Task: estimate the r2SCAN+rVV10 result for amorphous Al93Si7 oxide (remark: a learned potential made the glass).
Answer: κ_min (Cahill-Pohl, 300 K) 1.4 W m-1 K-1, high-temperature minimum thermal conductivity (Cahill model) 1.9 W m-1 K-1, longitudinal sound velocity vl 8.01 km/s and transverse elastic wave velocity 4.44 km/s